Simulation summary

We ran r2SCAN on Bi2MnTi6 in P-62m, #189 and found that its unsigned on-site spin magnetic moment (Mn, w/ SOC) is 2.41 μB.

When IrRuCoNb in Pmmm, #47 is calculated with r2SCAN, the unsigned on-site spin magnetic moment (Co, w/ SOC) is 1.37 μB.

We ran r2SCAN on TaYGe in I4/mmm, #139 and found that its unsigned on-site spin magnetic moment (Y, w/ SOC) is 0.18 μB.

When Sn2Pt9Ni in P4/mmm, #123 is calculated with r2SCAN, the unsigned on-site spin magnetic moment (Ni, w/ SOC) is 1.31 μB and the net μ_spin (SOC) is 2.23 μB per formula unit.

We ran r2SCAN on NaPuC2O6 in Pmc2_1, #26 and found that its unsigned on-site spin magnetic moment (Pu, w/ SOC) is 4.36 μB.

We ran r2SCAN on Li4YOsO6 in C2 and found that its unsigned on-site spin magnetic moment (Os, w/ SOC) is 1.34 μB.

When Fr3PuF7 in Cm is calculated with r2SCAN, the unsigned on-site spin magnetic moment (Pu, w/ SOC) is 3.35 μB and the net μ_spin (SOC) is 3.83 μB per formula unit.

When MnSeAt in Pmmn is calculated with r2SCAN+rVV10, the unsigned on-site spin magnetic moment (Mn, w/ SOC) is 4.01 μB and the net μ_spin (SOC) is 4.07 μB per formula unit.

When RbMnUS3 in Cmcm is calculated with r2SCAN+rVV10, the unsigned on-site spin magnetic moment (Mn, w/ SOC) is 3.82 μB, the unsigned on-site spin magnetic moment (U, w/ SOC) is 2.08 μB and the net μ_spin (SOC) is 2.10 μB per formula unit.

When Pd5Mn2Sb in Pbam, #55 is calculated with r2SCAN, the unsigned on-site spin magnetic moment (Mn, w/ SOC) is 4.26 μB.

When CuAlTeO6 in P42nm is calculated with r2SCAN, the unsigned on-site spin magnetic moment (Cu, w/ SOC) is 1.05 μB.

We ran r2SCAN+rVV10 on BiScCa in I4/mmm, #139 and found that its unsigned on-site spin magnetic moment (Sc, w/ SOC) is 0.52 μB and its net μ_spin (SOC) is 0.75 μB per formula unit.

When NpMg2Rb3Se6 in C2/m, #12 is calculated with r2SCAN+rVV10, the unsigned on-site spin magnetic moment (Np, w/ SOC) is 2.43 μB.

We ran r2SCAN on GaAuTi2 in P4/mmm, #123 and found that its unsigned on-site spin magnetic moment (Ti, w/ SOC) is 0.76 μB and its net μ_spin (SOC) is 1.84 μB per formula unit.

When CoMoTaTi in P4mm, #99 is calculated with r2SCAN, the unsigned on-site spin magnetic moment (Ti, w/ SOC) is 0.18 μB and the unsigned on-site spin magnetic moment (Co, w/ SOC) is 1.33 μB.

When IrCo5Zr6 in Cmmm, #65 is calculated with r2SCAN, the unsigned on-site spin magnetic moment (Zr, w/ SOC) is 0.15 μB, the unsigned on-site spin magnetic moment (Co, w/ SOC) is 1.56 μB, the unsigned on-site spin magnetic moment (Ir, w/ SOC) is 0.20 μB and the net μ_spin (SOC) is 5.75 μB per formula unit.

When TiNpCaO6 in P-31c, #163 is calculated with r2SCAN+U, the unsigned on-site spin magnetic moment (Np, w/ SOC) is 0.96 μB and the net μ_spin (SOC) is 0.94 μB per formula unit.

When MnPb2NaBr8 in P2/m, #10 is calculated with r2SCAN+U+rVV10, the unsigned on-site spin magnetic moment (Mn, w/ SOC) is 4.38 μB and the net μ_spin (SOC) is 4.09 μB per formula unit.

When RbNpS2O8 in P2_1/c, #14 is calculated with r2SCAN, the unsigned on-site spin magnetic moment (Np, w/ SOC) is 3.43 μB and the net μ_spin (SOC) is 3.89 μB per formula unit.

When Cs2MnSnO4 in I-4 is calculated with r2SCAN+U, the unsigned on-site spin magnetic moment (Mn, w/ SOC) is 4.04 μB.

We ran r2SCAN+rVV10 on C32H16CuF12N8Sb2 in P-1 and found that its unsigned on-site spin magnetic moment (Cu, w/ SOC) is 0.60 μB and its net μ_spin (SOC) is 0.86 μB per formula unit.

When Ti3MnPt12 in P4/mmm is calculated with r2SCAN, the unsigned on-site spin magnetic moment (Mn, w/ SOC) is 4.22 μB.

We ran r2SCAN on Fe4NbTa in F-43m, #216 and found that its unsigned on-site spin magnetic moment (Ta, w/ SOC) is 0.27 μB, its unsigned on-site spin magnetic moment (Nb, w/ SOC) is 0.20 μB, its unsigned on-site spin magnetic moment (Fe, w/ SOC) is 2.43 μB and its net μ_spin (SOC) is 8.58 μB per formula unit.

When PaLa2Rb3S6 in C2/m, #12 is calculated with r2SCAN+rVV10, the unsigned on-site spin magnetic moment (Pa, w/ SOC) is 0.98 μB.

We ran r2SCAN on Pt2Pd5V in Pbam, #55 and found that its unsigned on-site spin magnetic moment (V, w/ SOC) is 1.23 μB and its net μ_spin (SOC) is 0.84 μB per formula unit.

We ran r2SCAN+U on Ni2Fe3Sb(PO4)6 in R3 and found that its unsigned on-site spin magnetic moment (Ni, w/ SOC) is 1.76 μB, its unsigned on-site spin magnetic moment (Fe, w/ SOC) is 4.02 μB and its net μ_spin (SOC) is 1.00 μB per formula unit.

We ran r2SCAN on Pu2RhN2 in I4/mmm, #139 and found that its unsigned on-site spin magnetic moment (Pu, w/ SOC) is 3.65 μB.

When NpCoBa2O6 in Fm-3m, #225 is calculated with r2SCAN+U, the unsigned on-site spin magnetic moment (Co, w/ SOC) is 2.56 μB, the unsigned on-site spin magnetic moment (Np, w/ SOC) is 1.12 μB and the net μ_spin (SOC) is 3.94 μB per formula unit.

When Tl2CuZnF6 in I4/mmm is calculated with r2SCAN+U, the unsigned on-site spin magnetic moment (Cu, w/ SOC) is 0.79 μB.

When Ta3GdO9 in P2_1/m, #11 is calculated with r2SCAN, the unsigned on-site spin magnetic moment (Gd, w/ SOC) is 6.86 μB.

We ran r2SCAN on Ru2TaZr in P4/mmm, #123 and found that its unsigned on-site spin magnetic moment (Ru, w/ SOC) is 0.22 μB and its net μ_spin (SOC) is 0.35 μB per formula unit.

We ran r2SCAN on Pt5IrFe2 in Pbam, #55 and found that its unsigned on-site spin magnetic moment (Fe, w/ SOC) is 3.54 μB.